{"formula": "B₆GeNa", "sg": "Cmce", "xc": "r2SCAN", "binding energy of a hydrogen-like donor [meV]": 134.2, "orbital radius of a hydrogen-like donor [Å]": 5.9, "static permittivity that screens a point charge": 9.1}